Q: What does DFT (r2SCAN) give for BaAuAl (P213)?
A: The mean Bader charge (Ba) is 1.24 e, the mean Bader charge (Au) is -2.44 e and the mean Bader charge (Al) is 1.20 e.

Q: What does DFT (r2SCAN) give for Hf2CrAl3 (R-3m)?
A: The mean Bader charge (Hf) is 0.98 e, the mean Bader charge (Cr) is -0.78 e and the mean Bader charge (Al) is -0.39 e.